With r2SCAN, we obtain for Mg2Ca7N6 (C2/m) an average Ca vibrational frequency ωav of 211 1/cm, an average Mg vibrational frequency ωav of 317 1/cm and an average N vibrational frequency ωav of 378 1/cm.
With r2SCAN+rVV10, we obtain for Cs3CeAc3Se8 (R-3m) an occupation n_5p per Cs atom of 6.0, a band center ε_5p − E_VBM of occupied Cs states of -7.61 eV, an occupation n_5d per Ce atom of 2.1, an occupation n_4f per Ce atom of 1.0, a band center ε_4f − E_VBM of occupied Ce states of -0.36 eV and an occupation n_6d per Ac atom of 1.7.
Calculations on Ca2Ba2SbAsO (I4mm) (at 600 K) with r2SCAN+rVV10 yield a cutoff frequency for 50% of the phonon heat transport of 37 1/cm and a cutoff frequency for 90% of the phonon heat transport of 184 1/cm.
Calculations on Cu2ZnSiS4 (Pmn21) (-0.75% uniaxial strain along [001]) with HSE06 yield a computed minimum direct band gap of 2.716 eV and a median energy of optical transitions of 7.403 eV. In the lab, unstrained Cu2ZnSiS4 (wurtz-stannite, Pmn21) shows a smallest direct gap of 3.39 eV (single crystal, E perpendicular to c, extrapolated to 0 K, piezoreflectance).
Calculations on Al2Au5Sr (Immm) with r2SCAN yield an ε2^inter(3 eV) of 5.1 and an ε2^inter(5 eV) of 4.6.
With r2SCAN with HSE06 band edges, we obtain for a Va_Cd center in ordered Cd0.5Zn0.5S (Pmc2_1) (in the growth that favours it most) (remark: further charges may be stable) an energy of defect formation with the Fermi level at the gap centre of 1.74 eV.
Calculations on an Er_Ba center in Ga2BaSe4 (Cccm) with HSE06 (remark: 4f levels left out) yield an ε(+1/0) − Ev of 2.75 eV and an Ec − ε(+1/0) of 0.06 eV.
Calculations on ordered Mg1.5Zn0.5Si (Pn-3m) with HSE06 yield a bulk modulus B0 of 60 GPa.
With r2SCAN, we obtain for AlCd2KTe4 (Pmn2_1) a magnetic moment of 0.00 μ_B/atom.
Calculations on holes in ordered Sr0.5Ca0.5As (P-62m) with HSE06 + spin-orbit coupling yield a largest ratio of power factor to scattering time at room temperature of 3.5 ×10¹⁰ W/(m K² s), a largest ratio of power factor to scattering time at 600 K of 12 ×10¹⁰ W/(m K² s) and a largest ratio of power factor to scattering time at 900 K of 23 ×10¹⁰ W/(m K² s).
With r2SCAN, we obtain for Ba4HO (Imma) a crystal density of 4.31 g/cm3, a signed distance to the hull of all other phases (positive above) of 154 meV per atom, a cohesion energy of 3.16 eV atom⁻¹ and a density of states at the Fermi energy of 0.56 per eV per atom.
With r2SCAN+rVV10 and r2SCAN, we obtain for β-GaS an electron–LO-phonon coupling constant αe of 0.568, an electron polaron binding energy of 25 meV, an electron polaron mass of 0.56 m0, a dimensionless Fröhlich hole–phonon coupling constant of 0.745, a binding energy E_pol of a hole polaron of 33 meV and a hole polaron effective mass of 0.63 m0.
Calculations on TaTiGe2Sb2(001) (P4mm) (Sb-terminated, with Ta beneath) with r2SCAN yield a workfunction of 4.99 eV.
Calculations on PdPtRhV (P4mm) with r2SCAN yield a crystal density of 13.29 g/cm3, an avg. NN distance rNN of 2.632 Å, a cell length a of 2.717 Å, a cell parameter along the c axis of 7.707 Å and a ⟨dNN⟩ (V site, 12-fold coordination) of 2.651 Å.
Calculations on InCdPSe (R3m) with HSE06 yield a computed electronic band gap of 1.30 eV.
Calculations on InNi2Zr (P6_3/mmc) with HSE06 yield a computed electronic band gap of 0.00 eV.